First-principles data

formula & space group & system & experiment & method & result \\
\hline
monoclinic BaSrPtBr & P21/m & - & - & PBEsol & lowest optical phonon at the zone centre (negative if imaginary) 48.65 cm⁻¹ \\
trigonal BaRuPtO6 & P312 & - & - & PBEsol & lowest optical phonon at the zone centre (negative if imaginary) 88.45 cm⁻¹ \\
tetragonal CaMg2Pd3 & P4/mmm & - & - & PBEsol & lowest optical phonon at the zone centre (negative if imaginary) 78.12 cm⁻¹ \\
cubic MgIrRhAl & F-43m & - & - & rev-vdW-DF2 & lowest optical phonon at the zone centre (negative if imaginary) 173.8 cm⁻¹ \\
tetragonal NiPt5Fe2 & I4/mmm & - & - & r2SCAN & lowest optical phonon at the zone centre (negative if imaginary) 58.81 cm⁻¹ \\
tetragonal Rb2NaLiTe2 & P-4m2 & - & - & PET-OMat-S (machine-learned potential) & lowest optical phonon at the zone centre (negative if imaginary) 48.51 cm⁻¹ \\
cubic Kr (krypton) & Pm-3n & at 1.5 GPa & - & optPBE-vdW & lowest optical phonon at the zone centre (negative if imaginary) 24.88 cm⁻¹ \\
trigonal LiI (lithium iodide) & P-3m1 & +1% uniaxial strain along [1-100], other dimensions held & - & HSE06+D3 & lowest optical phonon at the zone centre (negative if imaginary) 44.34 cm⁻¹ \\
rhombohedral ordered ZrS1.75Te0.25 & R3m & on the lattice of Sn4S7Te & - & HSE06 & lowest optical phonon at the zone centre (negative if imaginary) 56.96 cm⁻¹ \\
monoclinic ZnN2F2 & C2/m & at 2 GPa & - & HSE06+D3(BJ) & lowest optical phonon at the zone centre (negative if imaginary) 72.12 cm⁻¹ \\
CaAu2AlS4 & I-42m & - & - & SevenNet-0 (machine-learned potential) & lowest optical phonon at the zone centre (negative if imaginary) -56.55 cm⁻¹ \\
tetragonal La2AlTe & P4/mmm & - & - & PBEsol & lowest optical phonon at the zone centre (negative if imaginary) 57.75 cm⁻¹ \\
Pb4F4I3Br & I4mm & - & - & rVV10 & lowest optical phonon at the zone centre (negative if imaginary) 41.33 cm⁻¹ \\
trigonal Ta2ZrSi3C6 & P3m1 & - & - & PBEsol & lowest optical phonon at the zone centre (negative if imaginary) 11.70 cm⁻¹ \\
Cu3Au2Sn & C2/m & - & - & HSE06 & lowest optical phonon at the zone centre (negative if imaginary) 68.07 cm⁻¹ \\
AlB2-type titanium diboride & P6/mmm & -1.2% biaxial strain in the (10-10) plane & - & PET-MAD-S 1.6 (machine-learned potential) & lowest optical phonon at the zone centre (negative if imaginary) 499.8 cm⁻¹ \\
rhombohedral VSiO2 & R-3m & - & - & r2SCAN & lowest optical phonon at the zone centre (negative if imaginary) 215.9 cm⁻¹ \\
orthorhombic ordered Nb0.5Ta0.5Mo2 & Cmmm & +1.5% shear strain between [100] and [001] & - & PET-OMat-S (machine-learned potential) & lowest optical phonon at the zone centre (negative if imaginary) 154.0 cm⁻¹ \\
tetragonal FeCu2Ga4 & I4/mmm & on the lattice of FeCu2Al4 & - & PET-OMat-S (machine-learned potential) & lowest optical phonon at the zone centre (negative if imaginary) 65.52 cm⁻¹ \\
SiO2 & P6322 & +2.4% uniaxial strain along [0001] & - & PET-OMAD-S (machine-learned potential) & lowest optical phonon at the zone centre (negative if imaginary) 39.22 cm⁻¹ \\
CaF2 & Fm-3m & +1% uniaxial strain along [110] & unstrained CaF2 (Fm-3m): electronic permittivity = 2.056 (at visible frequencies); unstrained CaF2 (fluorite, Fm-3m): refractive index = 1.434 (visible light) & r2SCAN & lowest optical phonon at the zone centre (negative if imaginary) 252.3 cm⁻¹; mean electronic relative permittivity 2.189; long-wavelength refractive index (mean over directions) 1.480 \\
cubic Na3AsS4 (sodium thioarsenate) & I-43m & - & - & PBEsol & lowest optical phonon at the zone centre (negative if imaginary) 71.30 cm⁻¹ \\
rhombohedral Cd4Zn3S6Se & R3m & +0.5% biaxial strain in the (0001) plane & - & HSE06 & lowest optical phonon at the zone centre (negative if imaginary) 25.87 cm⁻¹ \\